| crystal | functional | remark | result |
|---|---|---|---|
| a-ZrO2/BiHf interface | r2SCAN meta-GGA | a learned potential made the glass; this method failed a lab check: effective work function on HfO₂ | EWF 3.65 eV |
| Cd3Co on amorphous ZrO2 | r2SCAN meta-GGA | a learned potential made the glass; this method failed a lab check: effective work function on HfO₂ | EWF 3.898 eV |
| crystalline TlZr on amorphous Al2O3 | r2SCAN meta-GGA | a learned potential made the glass; this method failed its lab check | EWF 3.576 eV |
| a-Al2O3/W3Ti interface | r2SCAN meta-GGA | a learned potential made the glass; this method failed a lab check: effective work function on HfO₂ | EWF 3.979 eV |
| crystalline HfTiC2 on amorphous Al2O3 with 7 O/nm² between them | r2SCAN meta-GGA | a learned potential made the glass; this method failed its lab check | EWF 3.953 eV |
| a-HfSiO4/crystalline TaAlN2 interface, interfacial oxygen 7 nm⁻² | r2SCAN meta-GGA | a learned potential made the glass; this method failed its lab check | EWF 4.277 eV |
| a-Al2O3/Nb3Pd interface | r2SCAN meta-GGA | a learned potential made the glass; this method failed a lab check: effective work function on HfO₂ | EWF 4.096 eV |
| a-SiO2/Co3W interface | r2SCAN meta-GGA | a learned potential made the glass | EWF 4.174 eV; vacuum work function of the electrode cleaved from the insulator 4.393 eV; W_sep (unrelaxed) 1.024 J/m² |